Calculated properties

| Formula | Symmetry | Theory | Volume of the conventional unit cell [Å³] | Number of formula units Z |
|---|---|---|---|---|
| orthorhombic Al₂SnO₄ | Ama2 | HSEsol | 384.2 | 4 |
| tetragonal Ca₂PbTiO₆ | I4/m | DFT-PBEsol | 249.2 | 2 |